First-principles data

## TiPdSi (titanium palladium silicide) [#62], substitutional Al on the Si site (AlSi), 1 in 8
r2SCAN+D3(BJ) results
substitution energy: 1.01 eV

## InB₄N₅ [#44]
HSE06+BSE results
binding energy of the lowest direct exciton: 0.376 eV
energy of the lowest bright exciton: 3.064 eV
reflectance at 589 nm: 15.77 %
refractive index at 589 nm: 2.317

## Zr₃Ti₂Si₃ (zirconium titanium silicide) [#63]
PET-OMat-S (machine-learned potential) results
formation energy: -0.77 eV per atom

## CaFeRhAs2 [I-4m2]
r²SCAN results
density: 6.42 g/cm³

## CsNd₃Se₄ (cesium neodymium selenide) [#194]
r2SCAN+rVV10 results
formation energy: -2.07 eV per atom

## BaHgZn2 [R3m], on the lattice of BaMgZn2
vdW-DF-cx results
density of states within about 0.2 eV of the Fermi level: 0.663 states/eV per atom
mean Fermi velocity: 4.866 10⁵ m/s

## zinc-blende GaSb [F-43m], neutral Ga-on-Sb antisite, 32-atom cell, Sb-rich
MACE-MPA-0 (machine-learned potential) results
formation energy: 1.08 eV

## NaLaSe₄ (sodium lanthanum selenide) [#125], (0 0 1) face
r2SCAN+rVV10 results
surface ionization energy: 2.88 eV

## Nb₂Ru intermetallic [#164]
SCAN+rVV10 results
density of states within about 0.2 eV of the Fermi level: 0.407 states/eV per atom

## LaCuSe₂ (lanthanum copper selenide) [#14], Se monovacancy (VSe), site 4e at 0.41 0.11 0.72
r2SCAN with HSE06 band edges results
remark: further charges may be stable
transition level above valence band (+2/0): 0.93 eV
transition level below conduction band (+2/0): 0.80 eV

## Pu(TeO₃)₂ [#14]
r2SCAN shifted to the HSE06 gap results
refractive index at long wavelengths: 2.11
electronic permittivity: 4.47
refractive index at 589 nm: 2.19
birefringence at long wavelengths: 0.102
birefringence at 589 nm: 0.119
Abbe number: 16

## Cu₂GeS₃ [#44]
r²SCAN results
field gradient Vzz (Cu): 1.75 ×10²¹ V/m²
field gradient's asymmetry (Cu): 0.03
quadrupole coupling size (Cu): 9.33 MHz
highest NQR line (Cu): 4.67 MHz
field gradient Vzz (Ge): -8.21 ×10²¹ V/m²
field gradient's asymmetry (Ge): 0.49

## ZnSnSbP [Cc]
r2SCAN's bands fitted to HSE06's (with spin-orbit coupling) results
band gap of the bands used, in HSE06 with spin-orbit coupling: 0.91 eV

## Zr₃Mn₆P₅ (zirconium manganese phosphide) [#59]
r²SCAN results
magnetisation: 0.22 T
spin polarisation at Fermi level: 10 %

## Hg4CdSe5 [I-4m2]
LDA results
magnetic moment: 0.00 μB per atom

## film of P6̄m2 NbN(101̄0) on Fm3̄m Li₂S(110), fit 2
r2SCAN+rVV10 results
remark: this method failed a lab check: work of separation
work of separation: 0.630 J/m²

## CsRbMnCl₄ (cesium rubidium manganese chloride) [#11]
r2SCAN+U+rVV10 results
nearest neighbours (Mn–Cl): 2.33 Å
nearest neighbours (Rb–Cl): 3.26 Å
nearest neighbours (Cs–Cl): 3.43 Å

## ordered Mg₀.₇₅Zn₀.₂₅S [#215], Zn antisite on the Mg site (ZnMg), in the growth that favours it most
r2SCAN with HSE06 band edges results
formation energy with Fermi level at valence band top (charge +2): 0.18 eV
formation energy with Fermi level at valence band top (charge +1): -0.07 eV
formation energy with Fermi level at valence band top (charge 0): 0.00 eV

## SmNi₃B₂ (samarium nickel boride) [#191]
WC results
density of states within about 0.2 eV of the Fermi level: 1.482 states/eV per atom
spin polarisation near the Fermi level: 64.90 %
largest spin moment on one atom: 5.483 μB

## Ni₃AgSn₃ intermetallic [#8]
r²SCAN results
remark: doubtful: it includes the strain energy of another functional's geometry
formation energy: -0.05 eV per atom

## Lu₄AsS₃ [#139]
r²SCAN results
electrons per atom (filled shells, Lu 5d): 2.3
electrons per atom (filled shells, Lu 4f): 14
band centre from the Fermi level (filled shells, Lu 4f): -6.20 eV
electrons per atom (filled shells, As 4s): 1.4
band centre from the Fermi level (filled shells, As 4s): -12.28 eV
electrons per atom (filled shells, As 4p): 3.9

## La₇Zr₅Os₃O₂₈ (lanthanum zirconium osmium oxide) [#166]
r2SCAN, by a search for non-collinear orders results
net moment with spins free to turn: 0.00 μB per formula unit

## CdH₂Cl₂ [#12]
r2SCAN + SOC results
valence spin splitting: 0.00 meV
valence spin splitting coefficient α: 0.00 eV Å
conduction spin splitting: 0.00 meV
conduction spin splitting coefficient α: 0.00 eV Å

## La₈Mg₂Ag intermetallic [#12]
r²SCAN results
resistivity times mean free path along worst axis: 27.9 ×10⁻¹⁶ Ω m²